When YTi3 (P63/mmc) (on the lattice of YZr3) is calculated with PBEsol+DMFT, the linear specific heat coefficient γ is 22.820 mJ/(mol K²). When TiN (P-6m2, hexagonal) is calculated with PBEsol+DMFT, the linear specific heat coefficient γ is 8.664 mJ/(mol K²). In experiments on TiN (Fm-3m), the Sommerfeld coefficient is 2.5 mJ/(mol K²) (low-temperature specific heat). When TaRu4 (I4/m, tetragonal) is calculated with PBEsol+DMFT, the linear specific heat coefficient γ is 13.200 mJ/(mol K²). When Co2Ti3Al3 (Pmmm) (on the lattice of Co2Cu3Al3) is calculated with PBEsol+DMFT, the linear specific heat coefficient γ is 11.368 mJ/(mol K²). We ran PBEsol+DMFT on the MgFe6Ge4(0001) surface (R-3m, rhombohedral) (d_slab = 6.5 Å) and found that its linear specific heat coefficient γ is 306.6 mJ/(mol K²). When the RuNi2Cu(11-20) surface (R3m, rhombohedral) (d_slab = 3.8 Å) is calculated with PBEsol+DMFT, the linear specific heat coefficient γ is 40.16 mJ/(mol K²). When Co4Ni (Immm, orthorhombic) (-1.2% (100) biaxial strain) is calculated with PBEsol+DMFT, the linear specific heat coefficient γ is 73.05 mJ/(mol K²). We ran PBEsol+DMFT on Mo2Au (I4/mmm, tetragonal) and found that its linear specific heat coefficient γ is 5.868 mJ/(mol K²).